DFT results

## Sc2GeSe [I41/amd], temperature: 300, mass of: Se, mass: 32.0
Boltzmann equation in r²SCAN, with Se's mass set to 32 results
remark: without scattering by electrons; metallic, and in good metals electrons carry most of the heat; the lattice part leaves out scattering by electrons, so may be too high
r2SCAN lattice thermal conductivity κ_lat in the b direction at 300 K from the Boltzmann transport equation with one element's mass altered: 24.99 W/m-K
phonon thermal conductivity in the c direction at 300 K from the BTE with r2SCAN force constants and one element assigned a different mass: 15.69 W/m-K